{"compound": "Li₄CuGa₂AsS₈", "space_group": "P-42m", "method": "r2SCAN+rVV10", "unit cell volume (16 atoms) [Å³]": 307.7}
{"compound": "BiSe", "space_group": "F-43m", "method": "GFN1-xTB (tight binding)", "unit cell volume [Å³]": 304.7, "number of formula units Z": 4, "volume per atom [Å³]": 38.08}
{"compound": "CuGaAsBr", "space_group": "I2₁2₁2₁", "method": "PW91", "unit cell volume (16 atoms) [Å³]": 402.2}
{"compound": "Ti₁₃N₁₆", "space_group": "I-43m", "method": "DFT (r2SCAN)", "unit cell volume (58 atoms) [Å³]": 593.9}
{"compound": "ceria (CeO₂)", "space_group": "Fm-3m", "method": "vdW-DF-cx", "unit cell volume (12 atoms) [Å³]": 159.1, "volume per atom [Å³]": 13.26}
{"compound": "wurtzite GaN", "method": "SCAN", "unit cell volume [Å³]": 46.76, "number of formula units Z": 2}
{"compound": "ScAg₆Zn₈", "space_group": "R-3", "method": "DFT (r2SCAN)", "unit cell volume (hexagonal axes) [Å³]": 746.5, "number of atoms in the cell": 45, "volume per atom [Å³]": 16.59}
{"compound": "CdZn2PBr3", "space_group": "Pm", "method": "r2SCAN+rVV10", "unit cell volume (Z = 1) [Å³]": 188.9, "volume per atom [Å³]": 26.99}
{"compound": "C₁₅H₁₀Se₂", "space_group": "P-1", "method": "rVV10", "unit cell volume [Å³]": 587.2, "number of formula units Z": 2}
{"compound": "FePb₂TaO₆", "space_group": "Fm-3m", "method": "DFT (PBEsol)", "unit cell volume (40 atoms) [Å³]": 507.7, "volume per atom [Å³]": 12.69}
{"compound": "Ta2CrCu", "space_group": "P4/mmm", "method": "optB86b-vdW", "unit cell volume (Z = 1) [Å³]": 59.06, "volume per atom [Å³]": 14.77}
{"compound": "NiRu₂Al₃", "space_group": "Cmmm", "method": "DFT (r2SCAN)", "unit cell volume (Z = 2) [Å³]": 153.4, "volume per atom [Å³]": 12.78}